DFT results

compound  space group  system  method  linewidth of each of the two Ce(III) emission sub-bands at room temperature [meV]
LiSrGaN2  C2/m  site: Sr2  a calculation of Ce³⁺'s light (r2SCAN+U ΔSCF and a learned potential's force constants)  223